Calculated properties

C1 O1 Zr2 (No. 160) was studied in revTPSS, where its volume of the conventional unit cell (hexagonal axes, Z = 3) equals 152.4 Å³. Al1 Ga1 Mg1 S2 Se2 (No. 5) was studied in revM06, where its cell volume V equals 329.6 Å³ and its number of formula units Z equals 2. Within AM05, tetragonal thallium monosulfide (No. 140) is found to have a conventional cell volume (Z = 8) of 418.9 Å³. A15 V$_3$Ir (No. 223) was studied in DFT-LDA, where its cell volume (Z = 2) equals 103.5 Å³. Within r²SCAN+rVV10, O8 Rb8 Ru3 (No. 12) is found to have a unit cell volume (38 atoms) of 893.4 Å³. Within r2SCAN meta-GGA, Al3 Ti2 Zr3 (No. 5) is found to have a unit-cell volume of 300.0 Å³ and a number of atoms in the cell of 16. olivine-type CaYGaO$_4$ was studied in r2SCAN meta-GGA, where its cell volume V equals 393.7 Å³, its number of atoms in the cell equals 28 and its volume per atom equals 14.06 Å³. C5 Ni2 Y4 (No. 25) was studied in r2SCAN meta-GGA, where its cell volume V equals 156.1 Å³ and its number of formula units Z equals 1. Within r2SCAN meta-GGA, lithium monoarsenide (No. 19) is found to have a unit cell volume of 297.8 Å³ and a number of formula units Z of 8. NiCuZn (Pmm2) was studied in r2SCAN meta-GGA, where its unit cell volume equals 69.36 Å³ and its number of atoms in the cell equals 6. manganese(II) bromide (No. 164) was studied in DFT-LDA (remark: not the ground state), where its unit cell volume (Z = 1) equals 73.89 Å³. Within PBE+D3(BJ), Br1 In2 P1 (No. 31) is found to have a unit-cell volume (8 atoms) of 235.1 Å³. Within r2SCAN meta-GGA, Ti4V3 (P21/m) is found to have a volume of the unit cell of 227.1 Å³ and a number of atoms in the cell of 14. Within DFT (PBEsol), Au1 Br2 Cl2 K2 (No. 65) is found to have a unit-cell volume of 430.6 Å³ and a number of formula units Z of 2. magnesium orthogermanate (No. 55) was studied in r2SCAN meta-GGA, where its unit-cell volume (Z = 2) equals 132.7 Å³. Within DFT (PBEsol), K2PtH4 (I4/mmm) is found to have a conventional cell volume (Z = 2) of 246.4 Å³.